Simulation summary

formula & symmetry & method & occupied Se 4p band center relative to the valence band maximum [eV] \\
\hline
BaCeAgTe2Se & Cmcm & r2SCAN+rVV10 & -3.10 \\